DFT results

* Ir2B3 (P63/mmc): r2SCAN volume of the conventional unit cell 101.5 Å³, number of atoms in the cell 10, volume per atom 10.15 Å³
* orthorhombic AlB₂N₃ (Cmc2₁, no. 36): PET-OMAD-S (machine-learned potential) volume of the conventional unit cell 172.2 Å³, number of atoms in the cell 24
* trigonal CrTi₅Se₆ (P3̄1m, no. 162): r2SCAN (remark: doubtful: it relaxed to a cell whose proportions differ from the given one's by over 8%) volume of the conventional unit cell 219.7 Å³, number of atoms in the cell 12
* AgCd3Te4 (I-42m): r²SCAN+rVV10 volume of the conventional unit cell (Z = 2) 536.5 Å³
* Re3Ga (Fm-3m): LDA volume of the conventional unit cell (16 atoms) 226.6 Å³
* trigonal K₂H₂I₃Br (P3m1, no. 156): PBEsol volume of the conventional unit cell (Z = 1) 340.3 Å³, volume per atom 42.54 Å³
* monoclinic Ga₂Pb₅Cl₁₂ (C2/m, no. 12): r²SCAN+rVV10 volume of the conventional unit cell 1061 Å³, number of atoms in the cell 38
* hexagonal PBr₃ (P6₃, no. 173): SevenNet-l3i5+D3(BJ) (machine-learned potential) volume of the conventional unit cell (Z = 2) 269.6 Å³
* orthorhombic ordered Sc₀.₂₅Ga₀.₇₅N (Cmcm, no. 63): HSE06 volume of the conventional unit cell (32 atoms) 403.2 Å³
* Cs2PbZn2S4 (C2/m): PET-OMat-S (machine-learned potential) volume of the conventional unit cell (18 atoms) 516.4 Å³, volume per atom 28.69 Å³
* orthorhombic CdMgCa₂F₈ (Pmm2, no. 25): PBE volume of the conventional unit cell 155.8 Å³, number of atoms in the cell 12
* hexagonal TlBr₂I (P6₃/mmc, no. 194): MACE-MPA-0 (machine-learned potential) (remark: doubtful: it relaxed to a cell whose proportions differ from the given one's by over 8%) volume of the conventional unit cell (8 atoms) 425.8 Å³
* orthorhombic Ga₂PdMgBa (Imm2, no. 44): r2SCAN volume of the conventional unit cell (Z = 2) 228.6 Å³
* trigonal WTa₂K₂O₉ (P3m1, no. 156): r2SCAN volume of the conventional unit cell (Z = 1) 183.3 Å³
* tetragonal InYN₂ (I4/mmm, no. 139): SevenNet-0 (machine-learned potential) volume of the conventional unit cell (Z = 8) 448.6 Å³
* cubic Cu₇Rh (Fm3̄m, no. 225): PBEsol volume of the conventional unit cell 375.2 Å³, number of formula units Z 4
* trigonal Ga₂In₂SSe₃ (P3m1, no. 156): vdW-DF volume of the conventional unit cell 242.2 Å³, number of formula units Z 1
* monoclinic Ga₂CoZr₂ (C2/m, no. 12): r2SCAN volume of the conventional unit cell (20 atoms) 345.4 Å³
* trigonal In₅SbTe₉ (P31m, no. 157): SCAN+rVV10 volume of the conventional unit cell 479.1 Å³, number of atoms in the cell 15
* rhombohedral Al₉La₂Ca (R3̄m, no. 166): r2SCAN volume of the conventional unit cell (hexagonal axes, 36 atoms) 756.7 Å³, volume per atom 21.02 Å³
* AlZrTe (P4/nmm): r²SCAN+rVV10 volume of the conventional unit cell 133.4 Å³, number of formula units Z 2, volume per atom 22.24 Å³
* Sn3GeS4Se4 (P-3m1): r²SCAN+D3(BJ) volume of the conventional unit cell (12 atoms) 284.3 Å³
* PtPd2NiSi4 (Pm): PBE volume of the conventional unit cell 116.5 Å³, number of formula units Z 1, volume per atom 14.56 Å³
* monoclinic W₂TaTe₆ (Cm, no. 8): rev-vdW-DF2 volume of the conventional unit cell (18 atoms) 461.7 Å³
* trigonal Se (P3₂21, no. 154): HSE06+D3 volume of the conventional unit cell 280.3 Å³, number of atoms in the cell 9, volume per atom 31.15 Å³
* trigonal In₂PAs (P3m1, no. 156): GAM volume of the conventional unit cell 114.1 Å³, number of formula units Z 1
* monoclinic AuN₅O₁₄ (P2₁/c, no. 14): HSE06+D3 volume of the conventional unit cell (Z = 2) 523.2 Å³
* rhombohedral NiSrF₆ (R3̄m, no. 166): r2SCAN volume of the conventional unit cell (hexagonal axes, 24 atoms) 289.7 Å³, volume per atom 12.07 Å³
* UPH (P-6m2): r2SCAN volume of the conventional unit cell 47.85 Å³, number of formula units Z 1, volume per atom 15.95 Å³
* rhombohedral Zn₇Ta₆ (R3̄m, no. 166): r2SCAN volume of the conventional unit cell (hexagonal axes) 595.0 Å³, number of formula units Z 3, volume per atom 15.26 Å³
* tetragonal Ir₇PdSi₄ (I4̄2m, no. 121): HSE12 volume of the conventional unit cell (24 atoms) 348.9 Å³, volume per atom 14.54 Å³
* SrAl2As2 (P63/mmc): PBEsol+D3 volume of the conventional unit cell 240.2 Å³, number of atoms in the cell 10, volume per atom 24.02 Å³